MnCo$_2$In$_3$ (space group #123) was studied in DFT-PBEsol, where its magnetic moment equals 0.42 μB per atom.

Zr$_4$InSnC$_2$ (space group #187) was studied in DFT-r2SCAN, where its per-atom electron population of the occupied Zr(4d) states equals 2.9, its barycentre of the filled part of the Zr 4d band referenced to the Fermi energy equals -2.63 eV, its per-atom electron population of the occupied In(5s) states equals 1.2, its barycentre of the filled part of the In 5s band referenced to the Fermi energy equals -5.27 eV, its per-atom electron population of the occupied In(5p) states equals 2.2 and its barycentre of the filled part of the In 5p band referenced to the Fermi energy equals -2.27 eV.